Formula; Space group; Case; Theory; Remark; Result
HP-KB3O5; C2/c; electrons; r2SCAN + spin-orbit coupling; -; "highest power factor over relaxation time (300 K) 3.3 ×10¹⁰ W/(m K² s); highest power factor over relaxation time (600 K) 9.2 ×10¹⁰ W/(m K² s); highest power factor over relaxation time (900 K) 16 ×10¹⁰ W/(m K² s)"
ordered Ga₀.₂₅Al₀.₇₅N; Pm, No. 6; CB electrons; HSE06 + spin-orbit coupling; -; "highest power factor over relaxation time (300 K) 2.2 ×10¹⁰ W/(m K² s); highest power factor over relaxation time (600 K) 6.1 ×10¹⁰ W/(m K² s); highest power factor over relaxation time (900 K) 11 ×10¹⁰ W/(m K² s)"
Ba₃In₄O₉; R32, No. 155; CB electrons; HSE06 + spin-orbit coupling; -; "highest power factor over relaxation time (300 K) 2.2 ×10¹⁰ W/(m K² s); highest power factor over relaxation time (600 K) 6.0 ×10¹⁰ W/(m K² s); highest power factor over relaxation time (900 K) 11 ×10¹⁰ W/(m K² s)"
AgBiZrS₄; Imma, No. 74; CB electrons; HSE06 + spin-orbit coupling; -; highest power factor over relaxation time (with a coefficient of at least 100 microvolt per K, 300 K) 6.4 ×10¹⁰ W/(m K² s)
LaWN3; R3c; holes; r2SCAN + spin-orbit coupling; The undoped crystal's own electrons and holes change the coefficient by 10 μV/K or more up to 10¹⁸ per cm³ at 900 K, and the second set's often at heavier doping and lower temperature too. Those values hang on the gap, and on giving electrons and holes the same relaxation time. r2SCAN usually makes a gap too narrow. HSE06 gives these bands a gap of 1.91 eV; "highest power factor over relaxation time (300 K) 17 ×10¹⁰ W/(m K² s); highest power factor over relaxation time (600 K) 48 ×10¹⁰ W/(m K² s); highest power factor over relaxation time (900 K) 70 ×10¹⁰ W/(m K² s)"
Rb₃Sc(OH)₆; R3̄c, No. 167; p-type carriers; r2SCAN + spin-orbit coupling; The holes are so heavy that they may hop rather than move in bands, which the calculation assumes; "highest power factor over relaxation time (300 K) 7.9 ×10¹⁰ W/(m K² s); highest power factor over relaxation time (600 K) 9.0 ×10¹⁰ W/(m K² s); highest power factor over relaxation time (900 K) 8.9 ×10¹⁰ W/(m K² s)"
AgZnAsS₃; Cc, No. 9; CB electrons; r2SCAN + spin-orbit coupling; -; "highest power factor over relaxation time (300 K) 18 ×10¹⁰ W/(m K² s); highest power factor over relaxation time (600 K) 40 ×10¹⁰ W/(m K² s); highest power factor over relaxation time (900 K) 51 ×10¹⁰ W/(m K² s)"
Sb₂TeSe₂; R3̄m, No. 166; CB electrons; r2SCAN + spin-orbit coupling; The undoped crystal's own electrons and holes change the coefficient by 10 μV/K or more up to 10¹⁸ per cm³ at 600 K and up to 10¹⁹ at 900 K, and the second set's often at heavier doping and lower temperature too. Those values hang on the gap, and on giving electrons and holes the same relaxation time. r2SCAN usually makes a gap too narrow. HSE06 gives these bands a gap of 0.50 eV; highest power factor over relaxation time (with a coefficient of at least 100 microvolt per K, 300 K) 9.7 ×10¹⁰ W/(m K² s)
SrZrWO₆; P3̄1c, No. 163; CB electrons; r2SCAN + spin-orbit coupling; The electrons are so heavy that they may hop rather than move in bands, which the calculation assumes; "highest power factor over relaxation time (300 K) 5.4 ×10¹⁰ W/(m K² s); highest power factor over relaxation time (600 K) 6.0 ×10¹⁰ W/(m K² s); highest power factor over relaxation time (900 K) 5.8 ×10¹⁰ W/(m K² s)"
Mg₃Si₄O₁₀(OH)₂; P1̄, No. 2; CB electrons; HSE06 + spin-orbit coupling; -; "highest power factor over relaxation time (300 K) 2.9 ×10¹⁰ W/(m K² s); highest power factor over relaxation time (600 K) 8.1 ×10¹⁰ W/(m K² s); highest power factor over relaxation time (900 K) 15 ×10¹⁰ W/(m K² s)"
LaHO; P4/nmm, No. 129; p-type carriers; HSE06 + spin-orbit coupling; -; highest power factor over relaxation time (600 K) 7.9 ×10¹⁰ W/(m K² s)
cubic K₂SiF₆; Fm3̄m, No. 225; CB electrons; HSE06 + spin-orbit coupling; -; "highest power factor over relaxation time (300 K) 3.1 ×10¹⁰ W/(m K² s); highest power factor over relaxation time (600 K) 8.8 ×10¹⁰ W/(m K² s); highest power factor over relaxation time (900 K) 16 ×10¹⁰ W/(m K² s)"